DFT results

[r2SCAN] Ba₃Rh₂In₂ (Pbcm): average Bader charge of Ba = 1.08 e, average Bader charge of Rh = -1.18 e, average Bader charge of In = -0.44 e
[r2SCAN] Mg₄PdBi (C2/c): average Bader charge of Mg = 1.40 e, average Bader charge of Pd = -3.11 e, average Bader charge of Bi = -2.47 e
[r²SCAN+rVV10] Na₃Er₂SbTe₆ (C2/m): average Bader charge of Na = 0.85 e, average Bader charge of Er = 1.80 e, average Bader charge of Sb = 0.77 e, average Bader charge of Te = -1.15 e
[r2SCAN] LaTiN₂ (Pmmn): average Bader charge of La = 1.67 e, average Bader charge of Ti = 1.86 e, average Bader charge of N = -1.77 e
[r2SCAN] ZnGa₂Al₂ (Ibam): average Bader charge of Zn = -0.21 e, average Bader charge of Ga = -0.69 e, average Bader charge of Al = 0.79 e
[r2SCAN] La4IrGa3 (Pmm2): average Bader charge of La = 1.27 e, average Bader charge of Ir = -1.82 e, average Bader charge of Ga = -1.08 e
[r²SCAN+rVV10] SrLaAsO (Pmc2₁): average Bader charge of Sr = 1.49 e, average Bader charge of La = 1.80 e, average Bader charge of As = -1.84 e, average Bader charge of O = -1.44 e
[r2SCAN] Ca₂MnN₃ (Cmce): average Bader charge of Ca = 1.49 e, average Bader charge of Mn = 1.52 e, average Bader charge of N = -1.50 e
[r2SCAN] YMn₂C₂ (Fddd): average Bader charge of Y = 1.70 e, average Bader charge of Mn = 0.76 e, average Bader charge of C = -1.61 e
[r²SCAN+rVV10] RbCaBrCl₂ (P4mm): average Bader charge of Rb = 0.89 e, average Bader charge of Ca = 1.57 e, average Bader charge of Br = -0.81 e, average Bader charge of Cl = -0.83 e
[r2SCAN] MgFeRuP₂ (I4̄m2): average Bader charge of Mg = 1.65 e, average Bader charge of Fe = 0.15 e, average Bader charge of Ru = -0.50 e, average Bader charge of P = -0.65 e
[r2SCAN] Au₅ZnSb (P4/mmm): average Bader charge of Au = -0.26 e, average Bader charge of Zn = 0.72 e, average Bader charge of Sb = 0.59 e